First-principles data

| Compound | Symmetry | Theory | Result |
|---|---|---|---|
| TbScS3 | Pnma | r²SCAN shifted to the HSE06 gap | refractive index at long wavelengths 2.60; electronic permittivity 6.78; refractive index at 589 nm 2.80; birefringence at long wavelengths 0.071; birefringence at 589 nm 0.093; Abbe number 10 |
| Bi₃YO₄Cl₄ | Pmm2 | r²SCAN+rVV10 shifted to the HSE06 gap | refractive index at long wavelengths 2.24; electronic permittivity 5.02; refractive index at 589 nm 2.31; birefringence at long wavelengths 0.127; birefringence at 589 nm 0.139; Abbe number 25 |
| molybdenum dibromide dioxide (MoO₂Br₂) | Pmm2 | r²SCAN+rVV10 shifted to the HSE06 gap | refractive index at long wavelengths 2.64; electronic permittivity 6.98; birefringence at long wavelengths 0.862; birefringence at 589 nm 4.475; onset of direct absorption at 1 per μm 1.54 eV |
| K3Tb(PO4)2 | P21/m | r²SCAN shifted to the HSE06 gap | refractive index at long wavelengths 1.64; electronic permittivity 2.69; refractive index at 589 nm 1.65; birefringence at long wavelengths 0.012; birefringence at 589 nm 0.013; Abbe number 72 |
| Na₁.₅Li₁.₅ScF₆ garnet | - | r²SCAN shifted to the HSE06 gap | refractive index at long wavelengths 1.40; electronic permittivity 1.96; refractive index at 589 nm 1.41; Abbe number 89; onset of direct absorption at 1 per μm 9.52 eV; calculated onset above band gap 0.11 eV |
| PbTlSeCl | R3m | r²SCAN+rVV10 shifted to the HSE06 gap | refractive index at long wavelengths 2.76; electronic permittivity 7.62; refractive index at 589 nm 3.12; birefringence at long wavelengths 0.039; birefringence at 589 nm 0.000; onset of direct absorption at 1 per μm 1.77 eV |
| K₆Po₂Se | Immm | r²SCAN+rVV10 shifted to the HSE06 gap | refractive index at long wavelengths 1.93; electronic permittivity 3.74; refractive index at 589 nm 2.10; birefringence at long wavelengths 0.003; birefringence at 589 nm 0.003; onset of direct absorption at 1 per μm 2.55 eV |
| U₂CsO₆ | Imma | r²SCAN+U shifted to the HSE06 gap | refractive index at long wavelengths 1.97; electronic permittivity 3.87; refractive index at 589 nm 2.03; birefringence at long wavelengths 0.019; birefringence at 589 nm 0.016; Abbe number 22 |
| ScIBr | P2₁/m | r²SCAN+rVV10 shifted to the HSE06 gap | refractive index at long wavelengths 3.19; electronic permittivity 10.2; refractive index at 589 nm 2.32; birefringence at long wavelengths 1.956; birefringence at 589 nm 0.894; onset of direct absorption at 1 per μm 0.66 eV |
| RuZnCsF₆ | Imma | r²SCAN shifted to the HSE06 gap | refractive index at long wavelengths 1.58; electronic permittivity 2.51; refractive index at 589 nm 1.61; birefringence at long wavelengths 0.035; birefringence at 589 nm 0.054; onset of direct absorption at 1 per μm 2.99 eV |
| TaHSeS | R3m | r²SCAN+rVV10 shifted to the HSE06 gap | refractive index at long wavelengths 3.07; electronic permittivity 9.43; refractive index at 589 nm 3.36; birefringence at long wavelengths 0.310; birefringence at 589 nm 0.421; onset of direct absorption at 1 per μm 2.78 eV |
| NaH₂PO₂ | C2/m | r²SCAN+rVV10 shifted to the HSE06 gap | refractive index at long wavelengths 1.48; electronic permittivity 2.18; refractive index at 589 nm 1.49; birefringence at long wavelengths 0.053; birefringence at 589 nm 0.054; Abbe number 55 |